intermetallic KPt$_{2}$ (space group P6/mmm, no. 191) was studied in GGA-PBE, where its highest magnetic moment on any atom equals 0.37 Bohr magnetons, its volume magnetization μ$_{0M}$ equals 0.12 T, its abs(P(E$_{F}$)) equals 48 % and its E(lowest non-FM order) − E(FM) equals 0.0 meV per magnetic atom.
CaFeO$_{5}$As (space group C2/c, no. 15) was studied in r2SCAN+rVV10, where its ΔE$_{f}$ equals -2.13 eV/atom.
Within r²SCAN, CaNiSi (space group P4/nmm) is found to have a net magnetic moment μ of 0.00 μB per atom.
Within AM05, GaAlN2 (space group P3m1) (+1% biaxial strain in the (0001) plane) is found to have a computed energy gap of 2.84 eV.
Within r2SCAN+rVV10, the cesium telluride Cs$_{2}$Te (space group P6$_{3}$/mmc, no. 194) is found to have a density of 4.66 g/cm^3, an energy relative to competing phases of -161 meV/atom and an atomisation energy per atom of 2.61 eV/atom. As measured, Cs2Te (Pnma) has a density of 4.3 g/cm³ (pycnometric).
the thorium niobium molybdenum carbide Th$_{4}$NbMoC$_{4}$ (space group Cm, no. 8) was studied in r²SCAN, where its energy relative to competing phases equals 78 meV/atom and its total DOS at the Fermi energy equals 0.62 per eV per atom.
Within r²SCAN, intermetallic CaAuBi (space group P6$_{3}$mc, no. 186) is found to have a density of 9.43 g/cm^3, an energy relative to competing phases of 47 meV/atom, an atomisation energy per atom of 3.36 eV/atom and a total DOS at the Fermi energy of 0.05 per eV per atom.
Zr$_{4}$CN$_{3}$ (space group Pm$\bar{3}$m, no. 221) was studied in GGA-PBEsol, where its ρ(300 K) equals 13.5 micro-ohm cm.